First-principles data

At the r²SCAN level, Ruddlesden–Popper Sr3Ti2O7 (I4/mmm) shows a number of electrons in occupied 3d states per Ti atom of 2.0, a DOS-weighted average of E − E_VBM over occupied Ti 3d states of -3.18 eV, a number of electrons in occupied 2p states per O atom of 5.1 and a DOS-weighted average of E − E_VBM over occupied O 2p states of -2.02 eV. According to r²SCAN, YbAg2Se2 (P-3m1) has a number of electrons in occupied 4d states per Ag atom of 9.9, an E_F-referenced center of mass of the occupied Ag 4d partial DOS of -5.29 eV, a number of electrons in occupied 5d states per Yb atom of 1.6, a number of electrons in occupied 4f states per Yb atom of 13.9, an E_F-referenced center of mass of the occupied Yb 4f partial DOS of -0.16 eV and a number of electrons in occupied 4p states per Se atom of 4.8.